Simulation summary

Task: estimate the harmonic phonons (r2SCAN+U, with PBEsol+U's Born charges) result for NpWO6 (space group R-3).
Answer: r2SCAN+U frequency of the lowest zone-center optical mode (imaginary reported as negative) 110 cm⁻¹, highest zone-centre mode frequency from r²SCAN+U, neglecting LO–TO splitting 943 cm⁻¹, r2SCAN+U frequency of the lowest cell-doubling zone-boundary phonon (imaginary modes listed as negative) -254 cm⁻¹, wavenumber of the largest imaginary mode at the r²SCAN+U level (written as negative, 0 if absent) -254 cm⁻¹ and phonon ω_max (r2SCAN+U) 943 cm⁻¹